Calculated properties

According to PET-OMAD-S (machine-learned potential), InAlMo2O8 (P-3m1) has a unit cell volume of 192.5 Å³ and a number of formula units Z of 1.

According to r2SCAN+rVV10, SrTiCl6 (No. 2) has a unit cell volume (16 atoms) of 428.6 Å³ and a volume per atom of 26.79 Å³.

At the r2SCAN+rVV10 level, MoTe3O12 (No. 4) shows a unit cell volume of 392.6 Å³ and a number of formula units Z of 2.

According to PET-OMat-S (machine-learned potential), MnFe8Co3Ni4 (No. 99) has a unit cell volume of 178.6 Å³ and a number of atoms in the cell of 16.

According to SevenNet-l3i5 (machine-learned potential), W2Co3Ag3 (Amm2) has a unit cell volume (Z = 2) of 240.3 Å³.

At the r2SCAN+rVV10 level, MgZr(SO4)3 (No. 148) shows a unit cell volume (hexagonal axes) of 1441 Å³ and a number of atoms in the cell of 102.

At the MACE-MPA-0 (machine-learned potential) level, ordered Hf0.75Zr1.25O (No. 44) shows a unit cell volume (24 atoms) of 384.7 Å³.

According to SevenNet-0 (machine-learned potential), Ag8SF6 (No. 148) has a unit cell volume (hexagonal axes, 45 atoms) of 759.9 Å³.